crystal & symmetry & functional & remark & result \\
\hline
amorphous La50Ti50 & - & r2SCAN meta-GGA & a learned potential made the glass; the alloy has partly unmixed & states at Fermi level 1.3 per eV per atom; bare Sommerfeld coefficient 3.6 ×10⁻⁴ k_B/K per atom \\
amorphous W51Zr13B36 (at.%) & - & r2SCAN meta-GGA & a learned potential made the glass & states at Fermi level 0.43 per eV per atom; bare Sommerfeld coefficient 1.2 ×10⁻⁴ k_B/K per atom \\
monoclinic Rb2Ce3O6 & C2/m & r²SCAN+U & - & states at Fermi level 1.02 per eV per atom; unenhanced Sommerfeld coefficient 26.4 mJ/(mol K²); density 5.06 g/cm³ \\
amorphous Zr78P22 (at.%) & - & r2SCAN meta-GGA & a learned potential made the glass & states at Fermi level 0.84 per eV per atom; bare Sommerfeld coefficient 2.4 ×10⁻⁴ k_B/K per atom \\
amorphous Zr78Si22 (at.%) & - & r2SCAN meta-GGA & a learned potential made the glass & states at Fermi level 0.91 per eV per atom; bare Sommerfeld coefficient 2.6 ×10⁻⁴ k_B/K per atom \\
rhombohedral Ce6TaO12 & R-3 & r²SCAN+U & - & states at Fermi level 0.94 per eV per atom; unenhanced Sommerfeld coefficient 42.0 mJ/(mol K²); density 6.95 g/cm³; states at Fermi level with spin-orbit coupling 0.94 per eV per atom \\
amorphous W51Y20Pd17Al12 (at.%) & - & r2SCAN meta-GGA & a learned potential made the glass; the alloy has partly unmixed & states at Fermi level 0.65 per eV per atom; bare Sommerfeld coefficient 1.8 ×10⁻⁴ k_B/K per atom \\
amorphous La44Ca30Ti26 (at.%) & - & r2SCAN meta-GGA & a learned potential made the glass; the alloy has partly unmixed & states at Fermi level 1.3 per eV per atom; bare Sommerfeld coefficient 3.6 ×10⁻⁴ k_B/K per atom \\
amorphous W59Mo33Ta8 (at.%) & - & r2SCAN meta-GGA & a learned potential made the glass; some cells are partly ordered & states at Fermi level 0.74 per eV per atom; bare Sommerfeld coefficient 2.0 ×10⁻⁴ k_B/K per atom \\
amorphous Ni60Nb31Mo9 & - & r2SCAN meta-GGA & a learned potential made the glass & states at Fermi level 0.86 per eV per atom; bare Sommerfeld coefficient 2.4 ×10⁻⁴ k_B/K per atom \\
amorphous Ni50Ta15B35 (at.%) & - & r2SCAN meta-GGA & a learned potential made the glass & states at Fermi level 0.49 per eV per atom; bare Sommerfeld coefficient 1.4 ×10⁻⁴ k_B/K per atom \\
amorphous Zr29Y27Cu22Ti22 (at.%) & - & r2SCAN meta-GGA & a learned potential made the glass & states at Fermi level 1.1 per eV per atom; bare Sommerfeld coefficient 3.0 ×10⁻⁴ k_B/K per atom \\
amorphous Ni51Si21N28 (at.%) & - & r2SCAN meta-GGA & a learned potential made the glass; the alloy has partly unmixed & states at Fermi level 0.52 per eV per atom; bare Sommerfeld coefficient 1.4 ×10⁻⁴ k_B/K per atom \\
amorphous Cu51La49 & - & r2SCAN meta-GGA & a learned potential made the glass & states at Fermi level 0.88 per eV per atom; bare Sommerfeld coefficient 2.5 ×10⁻⁴ k_B/K per atom \\
amorphous W79B21 & - & r2SCAN meta-GGA & a learned potential made the glass & states at Fermi level 0.51 per eV per atom; bare Sommerfeld coefficient 1.4 ×10⁻⁴ k_B/K per atom \\
amorphous Zr63Ta37 (at.%) & - & r2SCAN meta-GGA & a learned potential made the glass; some cells are partly ordered & states at Fermi level 1.1 per eV per atom; bare Sommerfeld coefficient 3.1 ×10⁻⁴ k_B/K per atom \\
amorphous Ta50Cu50 & - & r2SCAN meta-GGA & a learned potential made the glass; some cells are partly ordered & states at Fermi level 0.66 per eV per atom; bare Sommerfeld coefficient 1.8 ×10⁻⁴ k_B/K per atom \\
Fr2NaYbAt6 & Fm-3m & r²SCAN+rVV10 & - & states at Fermi level 0.93 per eV per atom; unenhanced Sommerfeld coefficient 22.0 mJ/(mol K²); density 6.59 g/cm³; formation energy with spin-orbit coupling -1.240 eV/atom; states at Fermi level with spin-orbit coupling 1.09 per eV per atom \\
cubic Cu3ZnCo4O12 & Im-3 & r²SCAN+U & - & states at Fermi level 0.34 per eV per atom; unenhanced Sommerfeld coefficient 16.0 mJ/(mol K²); density 6.50 g/cm³ \\
amorphous Mg70Cu24Ag6 (at.%) & - & r2SCAN meta-GGA & a learned potential made the glass & states at Fermi level 0.27 per eV per atom; bare Sommerfeld coefficient 0.77 ×10⁻⁴ k_B/K per atom \\
amorphous Mo70N30 & - & r2SCAN meta-GGA & a learned potential made the glass; some cells are partly ordered & states at Fermi level 0.53 per eV per atom; bare Sommerfeld coefficient 1.6 ×10⁻⁴ k_B/K per atom \\
orthorhombic CeAl2AmO6 & Imm2 & r²SCAN+U & - & states at Fermi level 0.27 per eV per atom; unenhanced Sommerfeld coefficient 6.5 mJ/(mol K²); density 8.31 g/cm³ \\
monoclinic Cu2Cr2O7 & C2/c & r²SCAN+U & - & states at Fermi level 0.31 per eV per atom; unenhanced Sommerfeld coefficient 8.1 mJ/(mol K²); density 4.10 g/cm³ \\
amorphous Ni57Zr35Si8 & - & r2SCAN meta-GGA & a learned potential made the glass & states at Fermi level 0.69 per eV per atom; bare Sommerfeld coefficient 1.9 ×10⁻⁴ k_B/K per atom \\
amorphous W64Ni36 (at.%) & - & r2SCAN meta-GGA & a learned potential made the glass; some cells are partly ordered & states at Fermi level 0.78 per eV per atom; bare Sommerfeld coefficient 2.2 ×10⁻⁴ k_B/K per atom \\
amorphous W70B18Nb12 & - & r2SCAN meta-GGA & a learned potential made the glass & states at Fermi level 0.55 per eV per atom; bare Sommerfeld coefficient 1.6 ×10⁻⁴ k_B/K per atom \\
amorphous W50Si11N39 (at.%) & - & r2SCAN meta-GGA & a learned potential made the glass & states at Fermi level 0.34 per eV per atom; bare Sommerfeld coefficient 0.97 ×10⁻⁴ k_B/K per atom \\
hexagonal Dy6FeTe2 & P-62m & r²SCAN+rVV10 & - & states at Fermi level 0.72 per eV per atom; unenhanced Sommerfeld coefficient 15.21 mJ/(mol K²); density 9.06 g/cm³; net moment without 4f moments 0.88 μB per formula unit; formation energy with spin-orbit coupling -0.715 eV/atom \\
amorphous W60Zr40 & - & r2SCAN meta-GGA & a learned potential made the glass & states at Fermi level 0.82 per eV per atom; bare Sommerfeld coefficient 2.3 ×10⁻⁴ k_B/K per atom \\
amorphous La44Ti26Ca24W6 (at.%) & - & r2SCAN meta-GGA & a learned potential made the glass; the alloy has partly unmixed & states at Fermi level 1.2 per eV per atom; bare Sommerfeld coefficient 3.5 ×10⁻⁴ k_B/K per atom \\
amorphous Cu75La25 & - & r2SCAN meta-GGA & a learned potential made the glass & states at Fermi level 0.54 per eV per atom; bare Sommerfeld coefficient 1.6 ×10⁻⁴ k_B/K per atom \\